Computed values

compound & symmetry & functional & result \\
\hline
calcium ferrite-type TiScNaO$_4$ & - & r²SCAN+rVV10 & cell volume V (28 atoms) 308.3 Å³ \\
SnZnAg$_2$S$_2$Te$_2$ & P1, #1 & MACE-MPA-0 (machine-learned potential) & conventional cell volume (16 atoms) 453.2 Å³; volume per atom 28.33 Å³ \\
Cu2Al & I4/mmm & DFT-r2SCAN & unit cell volume (Z = 2) 73.85 Å³ \\
ScZrTiOs3 & Amm2 & DFT-r2SCAN & cell volume (12 atoms) 194.2 Å³; volume per atom 16.18 Å³ \\
Ni$_2$MgO$_4$ & I4$_1$/amd, #141 & r²SCAN+U & unit cell volume (28 atoms) 278.9 Å³; volume per atom 9.960 Å³ \\
D019 Co$_3$Mo & P6$_3$/mmc, #194 & EAM (force field) & cell volume (8 atoms) 97.71 Å³ \\
AlCu$_2$BaS$_4$ & I-42m, #121 & DFT-PBEsol & volume of the unit cell 323.9 Å³; number of formula units Z 2; volume per atom 20.25 Å³ \\
Ir$_2$MgY$_2$ & C2/c, #15 & DFT-r2SCAN & cell volume V 424.6 Å³; number of formula units Z 4; volume per atom 21.23 Å³ \\